GGA-PBEsol gives TaNi2Si2 in I4/mmm a lowest optical phonon frequency at Γ (imaginary shown as negative) of 135.7 1/cm, a mean linear thermal expansivity at 300 K of 8.316 10⁻⁶/K, a Grüneisen parameter at 300 K of 1.889, a Cp at 300 K of 110.45 J/(mol K) and an entropy at 298.15 K of 131.15 J/(mol K). r²SCAN predicts that ordered Ge0.75Si0.25O2 in C2/m, monoclinic has a lowest optical phonon frequency at Γ (imaginary shown as negative) of 180.2 1/cm, a mean linear thermal expansivity at 300 K of 4.610 10⁻⁶/K, a Grüneisen parameter at 300 K of 1.202, a Cp at 300 K of 48.45 J/(mol K) and an entropy at 298.15 K of 35.01 J/(mol K). GGA-PBEsol predicts that half-Heusler InLiGe has a lowest optical phonon frequency at Γ (imaginary shown as negative) of 183.0 1/cm, a mean linear thermal expansivity at 300 K of 16.93 10⁻⁶/K, a Grüneisen parameter at 300 K of 1.318, a Cp at 300 K of 71.40 J/(mol K) and an entropy at 298.15 K of 100.50 J/(mol K). PET-OMAD-S (machine-learned potential) predicts that SiO2 in I41/amd, tetragonal has a lowest optical phonon frequency at Γ (imaginary shown as negative) of 336.0 1/cm, a mean linear thermal expansivity at 300 K of 3.569 10⁻⁶/K, a Grüneisen parameter at 300 K of 0.875, a Cp at 300 K of 43.62 J/(mol K) and an entropy at 298.15 K of 29.142 J/(mol K). As measured, SiO2 (amorphous) has a linear thermal expansion coefficient of 0.5 10⁻⁶/K (298 K). As measured, SiO2 (phase not stated) has a standard entropy of 42 J/(mol K) (298 K, crystalline). As measured, SiO2 (quartz α) has a heat capacity of 44.43 J/(mol K). As measured, SiO2 (α-quartz, P3121) has a Grüneisen parameter of 0.667 (293 K, from measured expansion, bulk modulus and heat capacity). PET-OMAD-S (machine-learned potential) predicts that AlB2-type ScB2 in P6/mmm, hexagonal has a lowest optical phonon frequency at Γ (imaginary shown as negative) of 414.2 1/cm, a mean linear thermal expansivity at 300 K of 5.268 10⁻⁶/K, an in-plane (⊥ c) coefficient of linear thermal expansion at 300 K of 2.436 10⁻⁶/K, a c-axis coefficient of thermal expansion (CTE) at 300 K of 10.93 10⁻⁶/K, a Grüneisen parameter at 300 K of 1.003 and a Cp at 300 K of 49.35 J/(mol K). In experiments on ScB2 (P6/mmm), the linear thermal expansion coefficient is 7.1 10⁻⁶/K (293 to 873 K, average over directions) and the linear thermal expansion coefficient is 4.9 10⁻⁶/K (along c, 303 to 1373 K). GGA-PBEsol predicts that δ1-MoN has a lowest optical phonon frequency at Γ (imaginary shown as negative) of 506.5 1/cm, a mean linear thermal expansivity at 300 K of 6.741 10⁻⁶/K, an in-plane (⊥ c) coefficient of linear thermal expansion at 300 K of 5.721 10⁻⁶/K, a c-axis coefficient of thermal expansion (CTE) at 300 K of 8.780 10⁻⁶/K, a Grüneisen parameter at 300 K of 2.244 and a Cp at 300 K of 41.06 J/(mol K). PET-OMAD-S (machine-learned potential) predicts that Al3BN2P2 in P-4m2, tetragonal has a lowest optical phonon frequency at Γ (imaginary shown as negative) of 156.2 1/cm, a mean linear thermal expansivity at 300 K of 3.911 10⁻⁶/K, a Grüneisen parameter at 300 K of 0.770, a Cp at 300 K of 138.32 J/(mol K) and an entropy at 298.15 K of 108.56 J/(mol K). r²SCAN gives ScSbO4 in P21/c, monoclinic a lowest optical phonon frequency at Γ (imaginary shown as negative) of 121.7 1/cm, a mean linear thermal expansivity at 300 K of 3.437 10⁻⁶/K, a Grüneisen parameter at 300 K of 0.791, a Cp at 300 K of 109.38 J/(mol K) and an entropy at 298.15 K of 97.08 J/(mol K).